DFT results

Calculations on Cu4TiTe2S2 [Fmm2] with r²SCAN+SOC yield a conventional cell volume (36 atoms) of 734.3 Å³.

With PET-OMat-S (machine-learned potential), we obtain for PdAs<sub>2</sub>O<sub>6</sub> [#162] a conventional cell volume of 99.96 Å³ and a number of formula units Z of 1.

Calculations on CrCoAgF<sub>6</sub> [#163] with r²SCAN+U yield a conventional cell volume (18 atoms) of 248.0 Å³ and a volume per atom of 13.78 Å³.

Calculations on B<sub>2</sub>S<sub>3</sub> [#36] with DFT-r2SCAN yield a conventional cell volume (Z = 4) of 287.4 Å³.

Calculations on AlN [#184] with DFT-r2SCAN yield a conventional cell volume of 308.6 Å³, a number of atoms in the cell of 24 and a volume per atom of 12.86 Å³.

With r²SCAN+rVV10, we obtain for Ti<sub>6</sub>Ga<sub>2</sub>C<sub>3</sub>Bi<sub>2</sub> [#164] a conventional cell volume of 205.9 Å³, a number of formula units Z of 1 and a volume per atom of 15.84 Å³.

Calculations on AlTiCS2 [Cmcm] with DFT-PBEsol yield a conventional cell volume of 392.8 Å³ and a number of formula units Z of 4.

With PET-OMat-S (machine-learned potential), we obtain for CoGe [#221] a conventional cell volume of 25.07 Å³ and a number of formula units Z of 1.

Calculations on CuPdV<sub>2</sub>S<sub>4</sub> [#149] with PET-MAD-S 1.6 (machine-learned potential) yield a conventional cell volume (24 atoms) of 383.4 Å³ and a volume per atom of 15.97 Å³.

With DFT-PBEsol, we obtain for BiAlO<sub>3</sub> [#12] a conventional cell volume (Z = 4) of 241.8 Å³.

With PET-OMAD-S (machine-learned potential), we obtain for In<sub>5</sub>AsSb<sub>4</sub> [#123] a conventional cell volume of 253.0 Å³ and a number of formula units Z of 1.

With DFT (LDA), we obtain for delta′-Al<sub>3</sub>Li a conventional cell volume (Z = 1) of 62.28 Å³.

Calculations on double perovskite WCoSr<sub>2</sub>O<sub>6</sub> [#87] with DFT (LDA) yield a conventional cell volume (Z = 2) of 234.7 Å³ and a volume per atom of 11.73 Å³.

With DFT-PBEsol, we obtain for Al<sub>3</sub>GaIn<sub>3</sub>N<sub>7</sub> [#160] a conventional cell volume (hexagonal axes) of 532.7 Å³ and a number of formula units Z of 3.

With DFT-r2SCAN, we obtain for Hg<sub>3</sub>PbS<sub>4</sub> [#121] a conventional cell volume (16 atoms) of 450.6 Å³ and a volume per atom of 28.16 Å³.

With DFT-r2SCAN, we obtain for Ir4Ga3Ge [P4/mmm] a conventional cell volume (Z = 1) of 112.2 Å³.

Calculations on Ge<sub>3</sub>SiO<sub>8</sub> [#12] with CHGNet 0.3.0 (machine-learned potential) yield a conventional cell volume of 223.0 Å³ and a number of formula units Z of 2.

With DFT-r2SCAN, we obtain for CaTi3O7 [Pnma] a conventional cell volume of 583.4 Å³, a number of atoms in the cell of 44 and a volume per atom of 13.26 Å³.

With DFT-HSE06, we obtain for TaW2Al [Immm] (remark: doubtful: it relaxed to a cell whose proportions differ from the given one's by over 8%) a conventional cell volume (Z = 2) of 130.5 Å³.

Calculations on SnGe [#166] with DFT (LDA) yield a conventional cell volume (hexagonal axes) of 338.1 Å³, a number of formula units Z of 6 and a volume per atom of 28.18 Å³.

With r²SCAN+U, we obtain for TiFe<sub>7</sub>O<sub>12</sub> [#160] a conventional cell volume (hexagonal axes) of 1303 Å³ and a number of formula units Z of 6.

Calculations on Au6CuAl2 [Fmmm] with EAM (force field) (remark: doubtful: it relaxed to a cell whose proportions differ from the given one's by over 8%) yield a conventional cell volume (36 atoms) of 592.6 Å³.

Calculations on InGaAsSb [#25] with PET-OMat-S (machine-learned potential) yield a conventional cell volume of 119.4 Å³ and a number of formula units Z of 1.

With DFT-r2SCAN, we obtain for Pd<sub>2</sub>Pt<sub>2</sub>Ba<sub>2</sub>As<sub>3</sub> [#119] a conventional cell volume (Z = 2) of 398.2 Å³.